Simulation summary

(HfO2)0.866(La2O3)0.07(SiO2)0.064 glass by r2SCAN with HSE06's shift (remark: a learned potential made the glass) -> calculated Tauc gap 5.584 eV, refractive index at 633 nm 2.035
Hf0.57Al0.43O1.343N0.295 glass by r2SCAN with HSE06's shift (remark: a learned potential made the glass) -> calculated Tauc gap 4.340 eV, refractive index at 633 nm 2.061
(Ta2O5)0.754(GeO2)0.246 glass by r2SCAN with HSE06's shift (remark: a learned potential made the glass) -> calculated Tauc gap 4.768 eV, refractive index at 633 nm 2.015
(SiO2)0.83(Li2O)0.17 glass by r2SCAN with HSE06's shift (remark: a learned potential made the glass) -> calculated Tauc gap 6.991 eV, refractive index at 633 nm 1.526
amorphous P12Se88 by r2SCAN with HSE06's shift (remark: a learned potential made the glass; this method failed a lab check: Tauc gap, between like materials) -> calculated Tauc gap 1.525 eV
Si0.95Y0.05O0.267N1.139 glass by r2SCAN with HSE06's shift (remark: a learned potential made the glass) -> calculated Tauc gap 4.570 eV, refractive index at 633 nm 1.980
Si0.8Mg0.2O0.257N1.029 glass by r2SCAN with HSE06's shift (remark: a learned potential made the glass) -> calculated Tauc gap 4.866 eV, refractive index at 633 nm 1.939
Si0.56Ca0.27B0.11Al0.06O0.722N0.615 glass by r2SCAN with HSE06's shift (remark: a learned potential made the glass) -> calculated Tauc gap 5.120 eV, refractive index at 633 nm 1.790
Al0.5Si0.5O1.548N0.135 glass by r2SCAN with HSE06's shift (remark: a learned potential made the glass) -> calculated Tauc gap 5.927 eV, refractive index at 633 nm 1.602
(Al2O3)0.55(SiO2)0.45 glass by r2SCAN with HSE06's shift (remark: a learned potential made the glass) -> calculated Tauc gap 5.942 eV, refractive index at 633 nm 1.619